Calculated properties

Q: What does HISS give for Zr2CoSi2 (C2/m) (uniaxial [010] strain of +1.6%, laterally clamped)?
A: The calculated band gap is 0.00 eV.

Task: estimate the HSE06 result for Li5SbTe (I41md).
Answer: calculated band gap 1.90 eV